Calculated properties

Calculations on BaNd₂Ti₃O₁₀ (space group P2₁/m) with HSE06+D3 (remark: it relaxed far from the starting structure) yield a formation enthalpy of -3.5 eV atom⁻¹. Calculations on Cs₂AsSe₂ (space group P2₁/c) with r²SCAN+rVV10 yield a formation enthalpy of -1.0 eV atom⁻¹. With r²SCAN+U, we obtain for Fe13O20 (space group I41/a) a formation enthalpy of -1.6 eV atom⁻¹. Calculations on Mn₄GeC₂As (space group P-6m2) with r2SCAN yield a formation enthalpy of -0.1 eV atom⁻¹. With r2SCAN, we obtain for Zr2NbC2N (space group P-3m1) a formation enthalpy of -1.3 eV atom⁻¹. With r2SCAN, we obtain for Na₂BaMo₂O₈ (space group C2/c) a formation enthalpy of -2.4 eV atom⁻¹. With PBEsol, we obtain for Ti₄Ag₃AuGa₈ (space group I4/mmm) a formation enthalpy of -0.4 eV atom⁻¹. Calculations on Sc₃Pd₄ (space group R-3) with r2SCAN yield a formation enthalpy of -0.9 eV atom⁻¹.